DFT results

C15H16BrNO5 (P-1, No. 2) / r2SCAN+rVV10 / mean Bader basin volume (C): 9.6 Å³ / mean Bader basin volume (H): 6.3 Å³ / mean Bader basin volume (O): 16.1 Å³ / mean Bader basin volume (N): 6.6 Å³ / mean Bader basin volume (Br): 35.8 Å³
ZnRuTeO6 (P42nm, No. 102) / r2SCAN / bulk over shear modulus: 2.10 / longitudinal sound speed: 7.15 km/s / transverse sound speed: 3.86 km/s / mean sound speed: 4.31 km/s / Debye temperature: 578 K / minimum lattice thermal conductivity: 1.7 W/(m K)
scandium oxide (Sc2O3), Mg hopping between interstitial positions, bixbyite, charge state +2 / RPA+ on r2SCAN's orbitals (remark: 1 of the search's elastic bands or relaxations gave no result, which could hide a lower path; this method missed its lab check) / migration barrier (in all three dimensions): 1.63 eV
Be7SiN6 (R-3m, No. 166) / r2SCAN / magnetic moment: 0.00 μB per atom
CdGa4As4S (R3m, No. 160), p-type conduction / HSE06+SOC / highest power factor over relaxation time (with a coefficient of at least 100 microvolt per K, 300 K): 2.3 ×10¹⁰ W/(m K² s) / highest power factor over relaxation time (with a coefficient of at least 100 microvolt per K, 600 K): 8.7 ×10¹⁰ W/(m K² s)
Ca3Cu2Ga9 (Immm, No. 71) / r2SCAN / resistivity times mean free path along worst axis: 44.1 ×10⁻¹⁶ Ω m²
potassium diselenide (K2Se2) (P-62m, No. 189) / r2SCAN and r2SCAN+rVV10 / static dielectric constant: 5.5
Sc2Ni6Si (C2/m, No. 12) / r2SCAN / reflectance (450 nm): 56 % / reflectance (550 nm): 57 % / reflectance (633 nm): 60 % / reflectance (650 nm): 61 %
WMo4Cr (P4/mmm, No. 123) / r2SCAN / volume: 15.1 Å³ per atom
Cs2In2Sb2I (I4/mmm, No. 139) / r2SCAN+rVV10 / density: 5.04 g/cm³ / energy above competing phases: 24 meV/atom / cohesive energy: 2.77 eV/atom / states at Fermi level: 0.11 per eV per atom
Sc2Pd4GaSi (Amm2, No. 38) / r2SCAN / calculated band gap: 0.00 eV
K3PO4·7H2O (P21, No. 4) / r2SCAN / electrons per atom (filled shells, O 2p): 5.1 / band centre from the valence band top (filled shells, O 2p): -2.98 eV
Rb2SiBrCl5 (I4mm, No. 107) / r2SCAN+rVV10 / energy above hull: 18 meV/atom / cohesive energy: 3.38 eV/atom / density: 3.17 g/cm³
Cs2TcCl5F (I4mm, No. 107) / r2SCAN+rVV10 / nearest neighbours (Tc–F): 1.94 Å / nearest neighbours (Tc–Cl): 2.37 Å / nearest neighbours (Cs–Cl): 3.54 Å
Ca2PdAg3 (Cm, No. 8) / r2SCAN / electrons per atom (filled shells, Pd 4d): 9.7 / band centre from the Fermi level (filled shells, Pd 4d): -2.42 eV / electrons per atom (filled shells, Ag 4d): 9.9 / band centre from the Fermi level (filled shells, Ag 4d): -4.91 eV
Tm3Ir (Pnma, No. 62) / r2SCAN / nearest neighbours (Tm–Ir): 2.70 Å
lithium tetraiodogallate (LiGaI4) (P21/c, No. 14) / r2SCAN+rVV10 / distance to the next valence band: 0.00 eV
Cd2Ge2As3P (C2, No. 5) / r2SCAN+SOC (remark: The undoped crystal's own electrons and holes change the coefficient by 10 μV/K or more up to 10¹⁸ per cm³ at 600 K and up to 10¹⁹ at 900 K, and the second set's often at heavier doping and lower temperature too. Those values hang on the gap, and on giving electrons and holes the same relaxation time. r2SCAN usually makes a gap too narrow. HSE06 gives these bands a gap of 0.83 eV) / undoped Seebeck coefficient with scattering by density of states (300 K): -701 μV/K / undoped Seebeck coefficient with scattering by density of states (600 K): -350 μV/K / undoped Seebeck coefficient with scattering by density of states (900 K): -224 μV/K
CeZnGeH (P3m1, No. 156) / r2SCAN / quadrupole coupling size (Ge): 12.9 MHz / highest NQR line (Ge): 2.15 MHz / field gradient Vzz (H): 0.045 ×10²¹ V/m² / field gradient's asymmetry (H): 0.04 / quadrupole coupling size (H): 0.0031 MHz / highest NQR line (H): 0.0024 MHz
Ca3BiSb (Pmmn, No. 59) / r2SCAN+rVV10 / density: 4.49 g/cm³
Cs3RbK2As2 (P3m1, No. 156) / r2SCAN+rVV10 shifted to the HSE06 gap / refractive index at 589 nm (across c): 2.21 / refractive index at 589 nm (along c): 2.83
GdNiAl4Ge2 (R-3m, No. 166) / r2SCAN / electrons per atom (filled shells, Al 3p): 2.0 / band centre from the Fermi level (filled shells, Al 3p): -3.86 eV / electrons per atom (filled shells, Ge 4s): 1.3 / band centre from the Fermi level (filled shells, Ge 4s): -8.82 eV / electrons per atom (filled shells, Ge 4p): 3.2 / band centre from the Fermi level (filled shells, Ge 4p): -2.81 eV
Rb2CaPaS4 (P2/m, No. 10) / r2SCAN+rVV10 / magnetic moment: 0.00 μB per atom
SiSn (C2) / AM05 / calculated gap between filled and empty levels: 0.066 eV